First-principles data

Formula, Symmetry, Theory, Result
MgCdBe2S4, P21, r²SCAN, unit cell volume (16 atoms) 298.4 Å³
ordered Mg0.2Zn0.8Te0.4Se0.6, #8, GGA-PBEsol, unit cell volume (20 atoms) 505.9 Å³
Cd3Zn2Al, Cmmm, PET-OMAD-S (machine-learned potential), unit cell volume 224.0 Å³; number of atoms in the cell 12; volume per atom 18.66 Å³
GdSb17As6TeS35, #1, r2SCAN+rVV10, unit cell volume 1475 Å³; number of formula units Z 1; volume per atom 24.59 Å³
ordered Mg0.2Cd0.8Te, #119, GGA-PBEsol, unit cell volume (20 atoms) 680.0 Å³; volume per atom 34.00 Å³
manganese vanadium oxide Mn2V2O7, #15, r²SCAN, unit cell volume (Z = 4) 597.0 Å³
ordered PdSe0.5S0.5, #115, r²SCAN, unit cell volume 81.28 Å³; number of atoms in the cell 4
CuTa2O6, C2/m, r2SCAN+U, unit cell volume (18 atoms) 216.9 Å³
α-quartz SiO2, P3221, PBE+D3(BJ), unit cell volume 109.3 Å³; number of formula units Z 3
CaGa2SiP2N2, #42, SevenNet-0 (machine-learned potential), unit cell volume 537.1 Å³; number of atoms in the cell 32
Rb2La2SSe3, P3m1, r²SCAN, unit cell volume 267.4 Å³; number of formula units Z 1
AgAl4 intermetallic, #139, PET-OMat-S (machine-learned potential), unit cell volume (Z = 2) 166.6 Å³
MgZn5STe4Se, #6, r²SCAN, unit cell volume (Z = 1) 319.5 Å³
Sc3BAlN5, #8, GGA-PBEsol, unit cell volume (20 atoms) 206.5 Å³
CaLa3 intermetallic, #221, r2SCAN+rVV10, unit cell volume (Z = 1) 149.5 Å³; volume per atom 37.37 Å³
SnSb2Te4, #119, PET-OMat-S (machine-learned potential), unit cell volume (Z = 2) 479.9 Å³; volume per atom 34.28 Å³
sodium magnesium niobium oxide Na2MgNb4O8, #13, HSE, unit cell volume (30 atoms) 327.6 Å³
W2Nb, I4/mmm, SevenNet-0 (machine-learned potential), unit cell volume (6 atoms) 100.8 Å³; volume per atom 16.81 Å³
Sc2InBN4, #6, GGA-PBEsol, unit cell volume (Z = 1) 97.34 Å³
Au2CuIn, I-4m2, r²SCAN, unit cell volume (8 atoms) 135.4 Å³; volume per atom 16.92 Å³
yttrium nickel platinum carbide Y2NiPtC, #123, HSE, unit cell volume (Z = 1) 88.12 Å³; volume per atom 17.62 Å³
IrAuCu2 intermetallic, #160, GGA-PBEsol, "unit cell volume (hexagonal axes, 12 atoms) 164.0 Å³; volume per atom 13.66 Å³"
MgSi2O5, #67, r²SCAN, unit cell volume 468.5 Å³; number of formula units Z 4
vanadium copper phosphide VCu3P2, #166, r2SCAN+rVV10, "unit cell volume (hexagonal axes, Z = 3) 258.8 Å³"
rutile SnO2, -, PBE+SOC, unit cell volume 75.45 Å³; number of atoms in the cell 6
γ-Ni, -, revPBE, unit cell volume (4 atoms) 44.45 Å³
tin silicide SnSi3, #11, MACE-MPA-0 (machine-learned potential), unit cell volume 188.6 Å³; number of formula units Z 2
ordered Ba0.5Sr0.5GeS3, #187, GGA-PBEsol, unit cell volume 222.8 Å³; number of atoms in the cell 10
SrAg2Al2 intermetallic, #139, PET-MAD-S 1.6 (machine-learned potential), unit cell volume (10 atoms) 222.4 Å³; volume per atom 22.24 Å³
Sc2OsAu, P4/mmm, r²SCAN, unit cell volume (4 atoms) 71.56 Å³
beryllium silver tin sulfide BeAg2SnS4, #121, MS1, unit cell volume 341.0 Å³; number of atoms in the cell 16
α-GeS, -, r2SCAN+D4, unit cell volume (Z = 4) 168.2 Å³; volume per atom 21.02 Å³